Computed values

B3LYP run on Bi4Ge3O12 (space group I-43d) finished: ΔE_f = -1.53 eV/atom
r2SCAN run on Mg2IrIn (space group P63/mmc) finished: ΔE_f = -0.38 eV/atom
r2SCAN run on NaCl-type DyP finished: ΔE_f = -1.88 eV/atom
r2SCAN run on Sc4IrGe8 (space group Pmm2) finished: ΔE_f = -0.54 eV/atom
r2SCAN run on GeSnSe2 (space group P4/mmm) finished: ΔE_f = -0.24 eV/atom
r²SCAN+U run on GaNpSn2Br8 (space group P2/m) finished: ΔE_f = -1.12 eV/atom
r²SCAN+rVV10 run on Ti9Te16 (space group P2/m) finished: ΔE_f = -0.84 eV/atom
r²SCAN+U run on Li8Mn4O11 (space group P1) finished: ΔE_f = -2.16 eV/atom